DFT results

Within HSE06, Sn$_{4}$SiGe$_{5}$ (R3m, No. 160) is found to have a cell volume V (hexagonal axes) of 817.3 Å³, a number of formula units Z of 3 and a volume per atom of 27.24 Å³.

Within LDA, Zr3Pt (Pm-3n) is found to have a volume of the unit cell (8 atoms) of 152.4 Å³ and a volume per atom of 19.05 Å³.

Within r²SCAN+rVV10, Cr$_{3}$TeBr$_{6}$F (P3m1, No. 156) is found to have a cell volume V (Z = 1) of 274.7 Å³.

Within PBEsol, In$_{2}$SiSTe$_{2}$ (P3m1, No. 156) (remark: doubtful: it relaxed to a cell whose proportions differ from the given one's by over 8%) is found to have a unit cell volume of 149.0 Å³ and a number of atoms in the cell of 6.

BaAuZnIn (R3m, No. 160) was studied in r2SCAN, where its unit cell volume (hexagonal axes, 12 atoms) equals 334.2 Å³.

KNaSO4 (Ama2) was studied in HSE06, where its volume of the unit cell (28 atoms) equals 441.0 Å³.

Within r2SCAN, Ca$_{2}$ScS$_{3}$ (P$\bar{3}$m1, No. 164) is found to have a cell volume (6 atoms) of 125.3 Å³ and a volume per atom of 20.88 Å³.

Li3Rh4H4 (P-6m2) was studied in r2SCAN, where its unit cell volume (Z = 1) equals 102.1 Å³.

Within r2SCAN, CoAl$_{4}$ (I4/mmm, No. 139) is found to have a conventional cell volume of 141.6 Å³ and a number of atoms in the cell of 10.

Ca$_{6}$N$_{3}$IF$_{2}$ (P$\bar{3}$m1, No. 164) was studied in r2SCAN, where its volume of the unit cell (Z = 1) equals 212.0 Å³.

Within r2SCAN, Ti$_{4}$Al$_{3}$ (P6/mmm, No. 191) is found to have a unit cell volume of 113.1 Å³ and a number of formula units Z of 1.

Within r2SCAN, tetragonal double perovskite Sr2CdWO6 (I4/m) is found to have a unit-cell volume (20 atoms) of 272.8 Å³.

Within HSE06, Na$_{3}$LuCl$_{6}$ (R3, No. 146) is found to have a unit cell volume (hexagonal axes) of 786.2 Å³ and a number of atoms in the cell of 30.

Within SCAN, NbP (P$\bar{6}$m2, No. 187) is found to have a volume of the conventional unit cell (Z = 1) of 31.77 Å³.

PdAuAgSn (I$\bar{4}$m2, No. 119) was studied in optPBE-vdW, where its volume of the unit cell equals 149.4 Å³ and its number of formula units Z equals 2.

Within PET-OMat-S (machine-learned potential), Sr$_{2}$La$_{2}$CoW$_{2}$O$_{12}$ (R$\bar{3}$m, No. 166) is found to have a cell volume (hexagonal axes, Z = 3) of 752.9 Å³.

Within rMS-RPBEl, RbKZnO$_{2}$ (I4mm, No. 107) is found to have a cell volume (Z = 2) of 241.1 Å³ and a volume per atom of 24.11 Å³.

Within r2SCAN, Zr$_{2}$NiPtSn$_{2}$ (Pm, No. 6) is found to have a volume of the unit cell (24 atoms) of 489.4 Å³.

Sn$_{4}$C$_{3}$Ge (P3m1, No. 156) was studied in rev-vdW-DF2, where its unit cell volume (8 atoms) equals 151.8 Å³.

Within LDA, MnS (Fm$\bar{3}$m, No. 225) (remark: not the ground state) is found to have a unit-cell volume of 117.4 Å³ and a number of formula units Z of 4.

Within MACE-MPA-0 (machine-learned potential), LiAg3I4 (C2/m) is found to have a volume of the unit cell (Z = 2) of 465.7 Å³.

Within r2SCAN, Li$_{7}$NBr$_{4}$ (Imm2, No. 44) is found to have a volume of the unit cell of 452.4 Å³ and a number of formula units Z of 2.

Within PBEsol, Pb2AlTaO6 (Fm-3m) is found to have a cell volume V of 480.1 Å³ and a number of atoms in the cell of 40.

LaYPS (R3m, No. 160) was studied in r2SCAN, where its unit cell volume (hexagonal axes) equals 291.9 Å³, its number of atoms in the cell equals 12 and its volume per atom equals 24.33 Å³.

Within PET-MAD-S 1.6 (machine-learned potential), NbV2Sb (Cmcm) is found to have a unit cell volume of 275.7 Å³ and a number of formula units Z of 4.

Within rVV10, Tl$_{2}$PdCl$_{3}$Br (Amm2, No. 38) is found to have a volume of the conventional unit cell (14 atoms) of 438.2 Å³.

Within PW91, PbZrO$_{3}$ (P4mm, No. 99) is found to have a volume of the conventional unit cell (5 atoms) of 74.73 Å³.

BaNiRuGe2 (F222) was studied in PBEsol, where its cell volume equals 398.8 Å³ and its number of atoms in the cell equals 20.

Within PBE, CdZnO$_{2}$ (P$\bar{4}$m2, No. 115) is found to have a volume of the unit cell of 58.25 Å³ and a number of formula units Z of 1.

Within r2SCAN, CaPt$_{2}$ZnGe (P4/nmm, No. 129) is found to have a volume of the unit cell of 184.6 Å³ and a number of formula units Z of 2.

Zr$_{3}$NbO$_{8}$ (Amm2, No. 38) was studied in SevenNet-l3i5 (machine-learned potential), where its volume of the unit cell (24 atoms) equals 278.1 Å³ and its volume per atom equals 11.59 Å³.

Zn2TeSe (P4mm) was studied in rVV10, where its volume of the unit cell (4 atoms) equals 102.1 Å³.